Crystal & Space group & System & Method & Remark & Result & expt. \\
\hline
Sc2(CN2)3 & R-3c & - & r²SCAN & - & shear modulus 32 GPa; Young's modulus 85 GPa & - \\
BaSe$_2$ & C2/c & - & r2SCAN+SOC & The undoped crystal's own electrons and holes change the coefficient by 10 μV/K or more up to 10¹⁹ per cm³ at 900 K, and the second set's often at heavier doping and lower temperature too. Those values, of which some even have their sign reversed, hang on the gap, and on giving electrons and holes the same relaxation time. r2SCAN usually makes a gap too narrow. HSE06 gives these bands a gap of 1.58 eV & undoped conductivity over relaxation time (600 K) 0.0018 ×10¹⁸ per Ω m s; undoped conductivity over relaxation time (900 K) 0.088 ×10¹⁸ per Ω m s & - \\
Ni$_2$PdGa$_3$ & Cmmm & (041)-oriented surface, no spin & r²SCAN & - & surface energy 1.5 J/m² & - \\
LaMoN$_3$ & Pm & - & r²SCAN & - & electrons per atom (filled shells, N 2p) 3.9; band centre from the valence band top (filled shells, N 2p) -2.92 eV & - \\
PtGe(001)/Mg$_2$Sn(110) & - & - & r2SCAN+rVV10 & - & shortest distance across 2.63 Å; interface dipole 0.95 eV & - \\
cubic K2SnBr6 & Fm-3m & (110) surface, ending in half a plane of Br over K2SnBr2 & r2SCAN+rVV10 & - & tensile surface stress averaged over directions 0.0 N/m & - \\
Sr$_3$Sc$_2$Cu$_2$O$_5$Se$_2$ & I4/mmm & - & MACE-MPA-0+D3(BJ) (machine-learned potential) & without LO-TO splitting & highest zone-center phonon 729 cm⁻¹ & - \\
Sr$_2$LuWO$_6$ & C2/m & - & r2SCAN+U & - & mean spins with what they induce (W) 1 μB & - \\
Mg$_2$CdZnS$_4$ & P3m1 & P3m1 order with 30% unlike pairs & HSE06 & - & theoretical band gap 3.0 eV & - \\
CuAsO$_2$ & C2 & - & r²SCAN & - & static dielectric constant 8 & - \\
La2AsBi & R-3m & - & MACE-MPA-0 (machine-learned potential) & - & volume 33 Å³ per atom & - \\
Hf2TaC3 & Pnma & - & r²SCAN & - & surface energy of the lowest termination of the easiest face 1.72 J/m²; work function of the lowest termination of the easiest face 3.46 eV & - \\
Sr$_2$Pd$_3$Ge$_4$Si & P-4m2 & - & r²SCAN & - & field gradient Vzz (Sr) 2.72 ×10²¹ V/m²; field gradient's asymmetry (Sr) 0.74; quadrupole coupling size (Sr) 20.1 MHz; highest NQR line (Sr) 3.19 MHz; field gradient Vzz (Si) -3.92 ×10²¹ V/m²; field gradient's asymmetry (Si) 0.00 & - \\
CrRh4ZnGa2 & P4/mmm & - & r²SCAN & - & largest spin moment within a sphere 2.78 μB & - \\
GeSe & Cmcm & - & r2SCAN+rVV10 & - & formation energy -0.2 eV per atom & GeSe (Pnma): formation enthalpy = -50.3 kJ/mol (298.15 K) \\
Ca$_4$GeN$_4$ & P2$_1$/c & $\mathrm{Li_{Ca}}$, site 4e at 0.42 0.24 0.46, in the growth that favours it most & r2SCAN with HSE06 band edges & - & formation energy with Fermi level in mid gap 1.40 eV & - \\